Simulation summary

rev-vdW-DF2 predicts that AlPS4 (P222, no. 16) has an energy of formation of -0.58 eV/atom.
r²SCAN+U predicts that PtNi2O4 (Cmmm, no. 65) has a density of 8.20 g/cm³.